Simulation summary

| Formula | Space group | System | Theory | Remark | Result |
|---|---|---|---|---|---|
| Ag2BeSiSe4 | I-4 | Si on Se's site | r²SCAN with HSE06 band edges | further charges may be stable | unpaired electrons (charge +1) 1; unpaired electrons (charge 0) 0.00; unpaired electrons (charge -1) 1; unpaired electrons (charge -2) 0.00 |
| SrCa2Te3 | Immm | N on Te's site, site 4j at 0.5 0 0.17 | r²SCAN+rVV10 with HSE06 band edges | - | unpaired electrons (charge +2) 1; unpaired electrons (charge +1) 0.00; unpaired electrons (charge 0) 1; unpaired electrons (charge -1) 0.00 |
| AlYBa₂Se₅ | #2 | K_Ba, 2i Wyckoff site with reduced coordinates (0.13, 0.48, 0.29) | r²SCAN+rVV10 with HSE06 band edges | further charges may be stable | unpaired electrons (charge 0) 1; unpaired electrons (charge -1) 0.00 |
| C₄H₄BrN₂NaO₃ | #15 | Cl_O, on the 8f position with (x, y, z) = (0.15, 0.36, 0.86) | r²SCAN+rVV10 with HSE06 band edges | - | unpaired electrons (charge +1) 0.00; unpaired electrons (charge 0) 1; unpaired electrons (charge -1) 0.00 |
| VBa₂N₃ | #64 | W_V | r²SCAN with HSE06 band edges | further charges may be stable | unpaired electrons (charge +1) 0.00; unpaired electrons (charge 0) 1 |
| Mg₃CaSiN₄ | #88 | Mn_Mg, on the 16f position with (x, y, z) = (0.02, 0.09, 0.06) | r²SCAN with HSE06 band edges | - | unpaired electrons (charge +3) 2; unpaired electrons (charge +2) 3; unpaired electrons (charge +1) 4; unpaired electrons (charge 0) 5; unpaired electrons (charge -1) 4 |
| antiperovskite SnCa₃O | - | Caᵢ | r²SCAN with HSE06 band edges | further charges may be stable | unpaired electrons (charge +2) 0.00; unpaired electrons (charge +1) 1 |
| AgAlSeS | Cc | Ag vacancy | r²SCAN with HSE06 band edges | further charges may be stable | unpaired electrons (charge 0) 1; unpaired electrons (charge -1) 0.00 |
| scheelite-type BaWO4 | I41/a | N on O's site | r²SCAN with HSE06 band edges | - | unpaired electrons (charge +3) 0.00; unpaired electrons (charge +2) 1; unpaired electrons (charge +1) 0.00; unpaired electrons (charge 0) 1; unpaired electrons (charge -1) 0.00 |
| GeSb4S7 | P21/m | interstitial Sb | r²SCAN+rVV10 with HSE06 band edges | further charges may be stable | unpaired electrons (charge +3) 0.00; unpaired electrons (charge -1) 0.00; unpaired electrons (charge -2) 1 |
| BeSiAsP | #24 | Cr_Be | r²SCAN with HSE06 band edges | - | unpaired electrons (charge +1) 3; unpaired electrons (charge 0) 4; unpaired electrons (charge -1) 5 |
| MgAl2S4 | Pnma | Al on S's site, site 4c at 0.07 0.25 0.77 | r²SCAN with HSE06 band edges | further charges may be stable | unpaired electrons (charge +3) 0.00; unpaired electrons (charge +2) 1; unpaired electrons (charge +1) 0.00; unpaired electrons (charge 0) 1; unpaired electrons (charge -1) 0.00; unpaired electrons (charge -2) 1 |
| PtP₂S₆ | #5 | Br_S, 4c site (0.24, -0.0, 0.76) | r²SCAN+rVV10 with HSE06 band edges | - | unpaired electrons (charge +1) 0.00; unpaired electrons (charge 0) 1; unpaired electrons (charge -1) 0.00 |
| weberite-type TaY₃O₇ | #20 | Fe_Ta | r²SCAN with HSE06 band edges | further charges may be stable | unpaired electrons (charge +1) 4; unpaired electrons (charge 0) 3; unpaired electrons (charge -1) 4; unpaired electrons (charge -2) 5; unpaired electrons (charge -3) 4 |
| CuAgO₂ | #12 | Cl_O | r²SCAN with HSE06 band edges | further charges may be stable | unpaired electrons (charge +1) 0.00; unpaired electrons (charge 0) 1 |
| BaNO₃Cl | #62 | K_Ba | r²SCAN with HSE06 band edges | further charges may be stable | unpaired electrons (charge 0) 1; unpaired electrons (charge -1) 0.00 |